Calculated properties

Calculations on zinc-blende MgSe (space group F-43m) (gap: G0W0, wavelength: 589, thickness: 500) with an independent-particle absorption spectrum (r2SCAN+rVV10, shifted to G0W0's gap) yield a Vd of 26.4.